Calculated properties

crystal	space group	system	functional	remark	maximum PF/τ at 300 K [×10¹⁰ W/(m K² s)]	maximum PF/τ at 600 K [×10¹⁰ W/(m K² s)]	maximum PF/τ at 900 K [×10¹⁰ W/(m K² s)]
BaSb2B4O12	C2/c	holes	r2SCAN + SOC	The holes are so heavy that they may hop rather than move in bands, which the calculation assumes	5.4	7.2	7.2